crystal, space group, system, theory, remark, result
MnGaSe3 (manganese gallium selenide), Pnma, T/K = 600, r2SCAN, -, "median vg (heat carriers, highest-κ direction) 1.6 km/s; median relaxation time of heat-carrying phonons along the highest-κ direction 3.7 ps"
CaGeHfO5, C2/c, "(001)-plane biaxial strain: +3%, cell clamped out of plane", PBEsol, -, lowest optical phonon frequency at Γ (imaginary shown as negative) 21.03 1/cm; average electronic part of the relative permittivity 3.807; direction-averaged n(0) 1.951
Ce-Pt-Sn compound CePtSn, Pnma, -, r2SCAN, -, reflectance at 450 nm 42 %; reflectance at 550 nm 48 %; reflectance at 633 nm 49 %; reflectance at 650 nm 49 %
LaVO4 (lanthanum vanadium oxide), P21/c, interstitial H (H_i), the study of a defect in HSE06 (with r2SCAN's lattice and size correction), -, "HSE06 donor charge transition level below the conduction band minimum 1.79 eV; HSE06 depth of the defect's deepest level from the nearer band edge 1.79 eV; E_f(H_i⁺, EF = E_VBM) from HSE06 referenced to H2(g) -2.53 eV"
C16H16N4OS, P-1, -, r2SCAN, -, band gap Eg neglecting spin-orbit coupling (r2SCAN) 2.42 eV
PrInO3 (praseodymium indium oxide), Pnma, "N-on-O substitution (N_O), 8d: 0.2, 0.56, 0.69", HSE06, 4f levels left out, charge-state transition level (1-/0) referenced to the VBM 1.82 eV; charge-state transition level (1-/0) under the CBM 2.38 eV
Ti-Ir-Rh-Al compound TiIr2RhAl4, R-3m, "(11-20) surface, 4.3 Å slab", PBEsol, not the ground state; doubtful, density of states N(E) averaged over approximately EF ± 0.2 eV 0.627 states/eV per atom
C5H6N2S4, P-1, at 6 GPa, r2SCAN+D3(BJ), -, density 2.154 g/cm3; average distance from each atom to its closest neighbor 1.260 Å; mean first-shell distance at the S site 1.602 Å
KHIF, Cm, -, HSE06, -, calculated bandgap energy 5.27 eV
W-Al compound W3Al2, P4/mbm, lattice fixed to that of Ta3Al2, r2SCAN+rVV10, -, density of states N(E) averaged over approximately EF ± 0.2 eV 0.699 states/eV per atom
BaO2TeZr, P4mm, interstitial H (H_i), "r2SCAN, against HSE06's band edges", -, EC − ED 0.49 eV; EA − EV 0.91 eV; deepest defect level measured from the nearest band edge 0.49 eV; formation energy of H_i⁺ at the VBM 0.26 eV
V-Cr-Co compound V6CrCo, Cmmm, -, r2SCAN, -, average Co spin magnetic moment within the atomic sphere 0.35 μ_B
LiNb3O8 (lithium niobium oxide), P21/c, -, r2SCAN, -, specific heat capacity at constant volume cV (T = 298 K) 0.542 J/g·K
Ca2MgN2 (calcium magnesium nitride), P21/c, T/K = 600, r2SCAN, -, frequency at which the normalised accumulated lattice thermal conductivity reaches 50% 70 1/cm; frequency at which the normalised accumulated lattice thermal conductivity reaches 90% 196 1/cm
Ba2V3O9 (barium vanadium oxide), P21, "(100) surface, top layer O (out of 3 O), then 2 O (out of 3 O) and V", r2SCAN, -, surface formation energy 0.67 J/m²
ordered Ba0.5Sr0.5GaAl, P4mm, -, r2SCAN, -, Al 3p electron count per atom (filled states) 2.1; Al 3p-band center vs. EF (occupied states) -3.62 eV
Ta4GaAlC2, P-6m2, -, WC, -, density of states N(E) averaged over approximately EF ± 0.2 eV 0.355 states/eV per atom
AgIrO8S2, C2/m, "C-on-O substitution (C_O), 8j site at (0.02, 0.26, 0.29)", r2SCAN with HSE06 band edges, -, charge-state transition level (0/1+) referenced to the VBM 0.77 eV; charge-state transition level (0/1+) under the CBM 2.85 eV; charge-state transition level (1-/0) referenced to the VBM 2.26 eV; charge-state transition level (1-/0) under the CBM 1.36 eV
BCu2InS4, I-4, -, r2SCAN, -, bandgap temperature coefficient dE_g/dT at 300 K -0.45 meV/K; zero-point renormalisation (ZPR) of Eg -125 meV; vibrational correction to the energy gap at 300 K including zero-point motion -209 meV; Eg(300 K) − Eg(0 K) -84 meV; ⟨ε∞⟩ 7.70
NNpTe, P4/nmm, -, r2SCAN+rVV10, -, net magnetic moment μ 0.00 Bohr magnetons per atom
Nd-Co-Ga compound Nd8CoGa3, P63mc, -, r2SCAN, 4f moments left out, log-log slope of magnetic moment versus volume 3.41; bulk modulus B 44.0 GPa
InGaZnO4 (indium gallium zinc oxide), P2/m, "Mg–Sn complex (Mg_Zn–Sn_Ga), atomically ordered alloy", PBE0, -, complex binding energy (> 0 is attractive) for Mg_Zn (q = 0) + Sn_Ga (q = +1) ⇌ (Mg_Zn–Sn_Ga) (q = +1) -0.01 eV
FrLaS2, P63/mmc, -, PBEsol, -, lowest optical phonon frequency at Γ (imaginary shown as negative) 34.73 1/cm; average electronic part of the relative permittivity 5.164; direction-averaged n(0) 2.272; birefringence (ne − no) -0.123
AgBiSnS4 (silver bismuth tin sulfide), Imma, -, r2SCAN+rVV10, -, energy separation between the two highest valence bands 0.13 eV
ordered In0.75Al0.25Sb, I-42m, -, r2SCAN+rVV10, -, first-neighbor distance r(Al–Sb) 2.67 Å; first-neighbor distance r(In–Sb) 2.82 Å
wollastonite-type CaGeO3, -, "N-on-O substitution (N_O), on the 2i (0.26, 0.32, 0.27) site", r2SCAN with HSE06 band edges, -, 300 K emission peak width (FWHM) for capture of a VBM hole by the -1 charge state 0.68 eV
Br6CdGe, R-3, -, DD-r2SCANH, -, calculated bandgap energy 1.99 eV
BaRu2Ga9, P6/mmm, 99Ru Mössbauer spectrum, r2SCAN, -, δ(Ru) relative to metallic Ru -0.30 mm/s; quadrupolar coupling constant at the Ru nucleus 0.39 mm/s; electric field gradient Vzz at Ru 4.99 ×10²¹ V/m²; asymmetry parameter of the electric field gradient at Ru 0.00
Zn in place of Ge or Si at the interface of Si0.75Ge0.25 on Si(110), -, 1.19×10¹⁴ per cm², HSE06, the alloy is an ordered stand-in, "relative energy E_rel on an interior Si lattice site (main interface site taken as zero) 0.27 eV; ΔE (substituting for Si in Si0.75Ge0.25 atomic layer 2, relative to the main interface site) 0.00 eV; energy at the Si site in bulk Si0.75Ge0.25 relative to the main interface site -0.04 eV"
Cu2CdSiSeS3, Cm, "S vacancy, site 2a at 0.89 0 0.74, in the growth that favours it most", r2SCAN with HSE06 band edges, -, formation energy (EF = Eg/2) 1.70 eV
ClNpS, Pmmn, -, r2SCAN+rVV10, -, first-neighbor distance r(Np–S) 2.78 Å; first-neighbor distance r(Np–Cl) 3.00 Å
Al4CN2O, I-42m, under 6 GPa pressure, r2SCAN, -, lowest optical phonon frequency at Γ (imaginary shown as negative) 320.7 1/cm; direction-averaged lattice contribution to the thermal conductivity at 300 K 122.4 W m⁻¹ K⁻¹; κ_lat ⊥ c at 300 K 123.5 W m⁻¹ K⁻¹; lattice contribution to the c-axis thermal conductivity at 300 K 120.1 W m⁻¹ K⁻¹; isotropic average of the lattice thermal conductivity tensor at 300 K in the absence of isotopic disorder 122.6 W m⁻¹ K⁻¹